Computed values

[DFT-r2SCAN] Ga3NiMg3Ge2 (P-62m): real dielectric function ε_1(633 nm) = 6.0, ε″(633 nm) = 40
[DFT-r2SCAN] RuMn2 (Cmcm): real dielectric function ε_1(633 nm) = 3.3, ε″(633 nm) = 30
[DFT-r2SCAN] Al2Ga4Sr3 (P-6m2): real dielectric function ε_1(633 nm) = -2.4, ε″(633 nm) = 13
[DFT-r2SCAN] Zr6Ni2N (C2/m): real dielectric function ε_1(633 nm) = -1.1, ε″(633 nm) = 21